NiAs-type CrSb (P63/mmc) by PET-OMat-S (machine-learned potential) => volume of the conventional unit cell 82.05 Å³, number of formula units Z 2
Ta₃Ge (No. 82) by DFT (r2SCAN) => volume of the conventional unit cell 553.9 Å³, number of atoms in the cell 32, volume per atom 17.31 Å³
Zn₄Mn (No. 229) by DFT (PBE) (remark: not the ground state) => volume of the conventional unit cell (Z = 2) 175.5 Å³
phosphorus trifluoride (No. 40) by rev-vdW-DF2 (remark: doubtful: two programs disagree under rev-vdW-DF2) => volume of the conventional unit cell (Z = 4) 270.9 Å³
anatase titanium dioxide (No. 141) by DFT-LDA => volume of the conventional unit cell (12 atoms) 132.3 Å³, volume per atom 11.03 Å³
PtW (No. 51) by r2SCAN+rVV10 => volume of the conventional unit cell (4 atoms) 60.48 Å³
RuCa₄O₆ (No. 167) by DFT (PBEsol) => volume of the conventional unit cell (hexagonal axes) 823.6 Å³, number of formula units Z 6
Zr₈O₃N₂ (No. 12) by DFT (r2SCAN) => volume of the conventional unit cell (26 atoms) 386.4 Å³, volume per atom 14.86 Å³
CdHgS2 (P3m1) by r2SCAN+D3(BJ) => volume of the conventional unit cell (4 atoms) 101.7 Å³
KO₃Br (No. 160) by DFT (r2SCAN) => volume of the conventional unit cell (hexagonal axes, Z = 3) 251.8 Å³, volume per atom 16.79 Å³
Ga₂Ni₄TiY (No. 187) by HISS+SOC => volume of the conventional unit cell (Z = 1) 115.3 Å³, volume per atom 14.41 Å³
Al₂IrSr₂ (No. 166) by DFT (r2SCAN) => volume of the conventional unit cell (hexagonal axes, 15 atoms) 458.1 Å³
AgCuNi₁₂Co₂ (No. 65) by SevenNet-0 (machine-learned potential) => volume of the conventional unit cell (32 atoms) 361.1 Å³
SnHfSr₂O₆ (No. 87) by SevenNet-0+D3(BJ) (machine-learned potential) => volume of the conventional unit cell 271.6 Å³, number of atoms in the cell 20
Al₂InAs₃ (No. 9) by DFT (r2SCAN) => volume of the conventional unit cell (24 atoms) 589.2 Å³, volume per atom 24.55 Å³
Cr₄Cu₃O₁₂ (No. 204) by r2SCAN+U => volume of the conventional unit cell 365.2 Å³, number of atoms in the cell 38
Cu2ZnGeS4 (Fmm2) by MACE-MPA-0 (machine-learned potential) => volume of the conventional unit cell (32 atoms) 612.0 Å³, volume per atom 19.13 Å³
cubic spinel cadmium indate by vdW-DF2 => volume of the conventional unit cell (Z = 8) 851.8 Å³, volume per atom 15.21 Å³
InSbGeTe₄ (No. 160) by DFT-LDA => volume of the conventional unit cell (hexagonal axes) 606.4 Å³, number of atoms in the cell 21, volume per atom 28.88 Å³
Cd₃Mg₂SeS₄ (No. 8) by DFT (r2SCAN) => volume of the conventional unit cell 498.8 Å³, number of formula units Z 2, volume per atom 24.94 Å³
Ga₂Ir₂Gd (No. 139) by hybrid DFT (HSE06) => volume of the conventional unit cell (Z = 2) 179.5 Å³, volume per atom 17.95 Å³
W₃Hf₂N₅ (No. 166) by DFT (PBEsol) => volume of the conventional unit cell (hexagonal axes, 30 atoms) 316.5 Å³
gadolinium ditelluride (No. 129) by DFT (PBEsol) => volume of the conventional unit cell (6 atoms) 170.3 Å³
ordered W₀.₂₅Mo₀.₇₅SeS₀.₅Te₀.₅ (No. 6) by PBE+D3(BJ) => volume of the conventional unit cell 245.4 Å³, number of atoms in the cell 12
AuLaSb (No. 156) by rev-vdW-DF2 => volume of the conventional unit cell 80.38 Å³, number of atoms in the cell 3
ordered AlP₀.₅As₀.₅ (No. 156) by CHGNet 0.3.0 (machine-learned potential) => volume of the conventional unit cell (12 atoms) 263.9 Å³
AlGaN₂ (No. 123) by PET-MAD-S 1.6 (machine-learned potential) => volume of the conventional unit cell 35.25 Å³, number of formula units Z 1
SiSn (P63mc) by rSCAN => volume of the conventional unit cell 109.4 Å³, number of formula units Z 2, volume per atom 27.34 Å³
WVZr₄N₆ (No. 12) by DFT (r2SCAN) (remark: not the ground state) => volume of the conventional unit cell 272.2 Å³, number of atoms in the cell 24, volume per atom 11.34 Å³
Ni₂YGeP (No. 107) by vdW-DF3-opt1 => volume of the conventional unit cell 147.0 Å³, number of atoms in the cell 10
CuFeAg₂As₂O₈ (No. 81) by DFT (r2SCAN) => volume of the conventional unit cell 196.1 Å³, number of atoms in the cell 14
Mo₆AgSe₈ (No. 148) by DFT (r2SCAN) => volume of the conventional unit cell (hexagonal axes) 943.6 Å³, number of formula units Z 3, volume per atom 20.97 Å³